{"compound": "Au5HI4", "space_group": "I4/mmm, no. 139", "method": "r2SCAN+D3(BJ)", "cell volume V (20 atoms) [Å³]": 628.2}
{"compound": "InGaAsBi", "space_group": "Pmm2", "method": "PET-MAD-S 1.6 (machine-learned potential)", "unit cell volume (Z = 1) [Å³]": 120.5, "volume per atom [Å³]": 30.12}
{"compound": "NdKTe2", "space_group": "R-3m, no. 166", "method": "PBE", "unit cell volume (hexagonal axes, Z = 3) [Å³]": 458.3}
{"compound": "Zn7Ti2Sc4", "space_group": "R3m, no. 160", "method": "PBEsol", "cell volume (hexagonal axes) [Å³]": 649.9, "number of atoms in the cell": 39}
{"compound": "AlAuTi", "space_group": "P-62m, no. 189", "method": "HSE06", "unit cell volume (9 atoms) [Å³]": 148.0, "volume per atom [Å³]": 16.45}
{"compound": "MgTiFe4", "space_group": "F-43m", "method": "EAM (force field)", "cell volume [Å³]": 337.5, "number of atoms in the cell": 24}
{"compound": "Ag2TeS", "space_group": "Cmc2_1, no. 36", "method": "HSE06", "volume of the conventional unit cell [Å³]": 409.0, "number of formula units Z": 4}
{"compound": "CuCrCl4", "space_group": "P1", "method": "r2SCAN", "unit cell volume [Å³]": 146.8, "number of formula units Z": 1}
{"compound": "AlGa2As2Sb", "space_group": "I-4m2, no. 119", "method": "PBE", "unit cell volume [Å³]": 307.9, "number of formula units Z": 2}
{"compound": "Sn2TiS3Se3", "space_group": "P3m1, no. 156", "method": "r2SCAN+D3(BJ)", "cell volume (Z = 1) [Å³]": 210.1}
{"compound": "Zn4S2SeTe", "space_group": "P3m1", "method": "PET-OMat-S+D3(BJ) (machine-learned potential)", "unit cell volume [Å³]": 178.6, "number of formula units Z": 1}
{"compound": "Al11KO16F2", "space_group": "R-3m, no. 166", "method": "r2SCAN", "unit cell volume (hexagonal axes, Z = 3) [Å³]": 963.0}
{"compound": "Nb15O37", "space_group": "Fmmm, no. 69", "method": "r2SCAN", "unit cell volume (Z = 4) [Å³]": 2939}
{"compound": "Pb3Mg2Sn3S8", "space_group": "Cm", "method": "PBEsol", "cell volume V [Å³]": 734.8, "number of formula units Z": 2}
{"compound": "Y3NiRu", "space_group": "Pmmn", "method": "r2SCAN", "cell volume [Å³]": 228.0, "number of formula units Z": 2}
{"compound": "Cu2O3", "space_group": "Fdd2, no. 43", "method": "r2SCAN+rVV10", "volume of the unit cell (Z = 8) [Å³]": 384.4}
{"compound": "In4AsN3", "space_group": "Pm-3m, no. 221", "method": "HSE06", "volume of the conventional unit cell (8 atoms) [Å³]": 121.9, "volume per atom [Å³]": 15.23}
{"compound": "P3O4Br", "space_group": "P4/mmm, no. 123", "method": "LDA", "unit cell volume [Å³]": 93.41, "number of formula units Z": 1, "volume per atom [Å³]": 11.68}
{"compound": "Ge2SiC", "space_group": "Cm, no. 8", "method": "r2SCAN", "unit-cell volume (Z = 4) [Å³]": 279.9, "volume per atom [Å³]": 17.49}
{"compound": "Pt", "space_group": "P63/mmc", "method": "PBEsol", "cell volume V [Å³]": 60.31, "number of atoms in the cell": 4}
{"compound": "V2MnSi6", "space_group": "C222", "method": "r2SCAN", "unit cell volume [Å³]": 217.8, "number of atoms in the cell": 18}
{"compound": "RhPt", "space_group": "R-3m", "method": "PET-MAD-S 1.6 (machine-learned potential)", "unit cell volume (hexagonal axes, 6 atoms) [Å³]": 87.35}
{"compound": "half-Heusler SnPtTi", "method": "PBE", "unit cell volume (12 atoms) [Å³]": 241.2}
{"compound": "SnFe2Mn", "space_group": "P4/mmm, no. 123", "method": "PBEsol", "unit-cell volume (Z = 1) [Å³]": 51.14}
{"compound": "Ge2SeCTe5", "space_group": "P3m1, no. 156", "method": "rVV10", "volume of the conventional unit cell [Å³]": 242.9, "number of formula units Z": 1}
{"compound": "GeW2S6", "space_group": "C2/m, no. 12", "method": "r2SCAN+rVV10", "unit cell volume (Z = 2) [Å³]": 341.5, "volume per atom [Å³]": 18.97}
{"compound": "V3LaSr3O12", "space_group": "Cm, no. 8", "method": "r2SCAN", "conventional cell volume [Å³]": 1082, "number of atoms in the cell": 76}
{"compound": "RuK2ClBr5", "space_group": "I4mm, no. 107", "method": "r2SCAN", "remark": "doubtful: it relaxed to a cell whose proportions differ from the given one's by over 8%", "unit-cell volume [Å³]": 544.6, "number of formula units Z": 2, "volume per atom [Å³]": 30.25}
{"compound": "FeBa2TeO6", "space_group": "Fm-3m, no. 225", "method": "SevenNet-l3i5 (machine-learned potential)", "unit cell volume [Å³]": 571.0, "number of formula units Z": 4}
{"compound": "Cr3ScMg2Se8", "space_group": "R-3m, no. 166", "method": "r2SCAN", "unit-cell volume (hexagonal axes) [Å³]": 954.7, "number of formula units Z": 3}
{"compound": "Hf2S2SeTe", "space_group": "Pm", "method": "rev-vdW-DF2", "cell volume V [Å³]": 150.0, "number of formula units Z": 1, "volume per atom [Å³]": 24.99}
{"compound": "TaCoNiAl", "space_group": "P4mm", "method": "PBE", "unit-cell volume [Å³]": 52.15, "number of atoms in the cell": 4}